[PET-MAD-S 1.6 (machine-learned potential)] β-tin-type indium monoantimonide: unit cell volume = 110.2 Å³, number of formula units Z = 2, volume per atom = 27.55 Å³
[r²SCAN] NbTaTi2C4 (space group P2/c): volume of the conventional unit cell = 170.9 Å³, number of formula units Z = 2
[PBEsol] Al2Co (space group Cmcm): volume of the conventional unit cell = 151.8 Å³, number of atoms in the cell = 12
[r²SCAN] Ca2Mg3Zn3Ge3 (space group P-62m): cell volume (11 atoms) = 225.1 Å³, volume per atom = 20.46 Å³
[PBEsol] fluorite-type nickel disilicide: unit cell volume = 157.9 Å³, number of atoms in the cell = 12
[r2SCAN+rVV10] lanthanum diarsenide (space group P21/c): unit-cell volume (Z = 4) = 301.3 Å³
[SevenNet-l3i5 (machine-learned potential)] Ti2Nb2TaN5 (space group P3m1): unit cell volume = 106.6 Å³, number of atoms in the cell = 10
[r2SCAN+rVV10] Sr2LiNH2 (space group Pnma): unit cell volume (24 atoms) = 395.5 Å³, volume per atom = 16.48 Å³
[r²SCAN] OsPuB4 (space group Cmmm) (remark: not the ground state): cell volume = 248.6 Å³, number of atoms in the cell = 24, volume per atom = 10.36 Å³
[r2SCAN+D3(BJ)] CdNSe3 (space group R-3): volume of the unit cell (hexagonal axes, 30 atoms) = 629.9 Å³, volume per atom = 21.00 Å³
[MACE-MPA-0 (machine-learned potential)] Al3Ag8 (space group C2/m): cell volume V (Z = 2) = 375.8 Å³, volume per atom = 17.08 Å³
[SevenNet-0 (machine-learned potential)] NbTa2N3 (space group P-6): volume of the conventional unit cell = 69.89 Å³, number of atoms in the cell = 6, volume per atom = 11.65 Å³
[PET-OMat-S (machine-learned potential)] CdMgO2 (space group P4/mmm): cell volume V = 48.16 Å³, number of formula units Z = 1
[r2SCAN+rVV10] Ni2Mn4YGe2 (space group I4/mmm): cell volume = 280.8 Å³, number of atoms in the cell = 18, volume per atom = 15.60 Å³
[r²SCAN] Sb2Te2SeS (space group P-1) (remark: doubtful: this method may have relaxed the cell to another structure than the given one): volume of the unit cell = 386.1 Å³, number of formula units Z = 2
[LDA] AgSnF6 (space group P-1) (remark: doubtful): unit cell volume = 104.4 Å³, number of formula units Z = 1
[WC] InTaF6 (space group Fm-3m): volume of the unit cell (Z = 4) = 794.0 Å³
[PET-OMat-S (machine-learned potential)] full-Heusler Ni2MnSb: unit cell volume = 221.6 Å³, number of atoms in the cell = 16
[SCAN+rVV10] sodium metaborate (space group I-42d): unit cell volume (Z = 4) = 133.6 Å³
[r²SCAN] ReGd6C3 (space group C2/m): cell volume V = 453.8 Å³, number of formula units Z = 2
[r²SCAN] Sn2Ni2Ce (space group P4/nmm): conventional cell volume = 198.6 Å³, number of atoms in the cell = 10
[LDA] AlN (space group F-43m): unit cell volume (Z = 4) = 82.45 Å³
[r2SCAN+rVV10] ZnCsI3 (space group Cmc21): unit cell volume = 834.2 Å³, number of atoms in the cell = 20, volume per atom = 41.71 Å³
[r2SCAN+rVV10] ThLa4 (space group R-3m): cell volume (hexagonal axes) = 518.5 Å³, number of formula units Z = 3, volume per atom = 34.57 Å³
[PBE] CoFeLi2P2 (space group P-4m2): cell volume (6 atoms) = 78.75 Å³
[LDA] RuW (space group P4/nmm): cell volume = 115.0 Å³, number of formula units Z = 4
[r2SCAN+rVV10] potassium ethanedioate (space group P21/c): unit-cell volume (16 atoms) = 220.6 Å³
[PET-MAD-S 1.6 (machine-learned potential)] In2LaRbI6 (space group R3): volume of the conventional unit cell (hexagonal axes, 30 atoms) = 1485 Å³
[PET-OMAD-S+D3(BJ) (machine-learned potential)] Al2SiSe (space group I-42d): conventional cell volume (16 atoms) = 362.4 Å³
[LDA] Ga5As4Sb (space group Imm2): unit cell volume (20 atoms) = 463.1 Å³
[PET-OMat-S (machine-learned potential)] MnFe (space group Pm-3m): conventional cell volume (2 atoms) = 22.17 Å³, volume per atom = 11.09 Å³
[r²SCAN] AlB2-type vanadium diboride (space group P6/mmm): conventional cell volume = 23.26 Å³, number of formula units Z = 1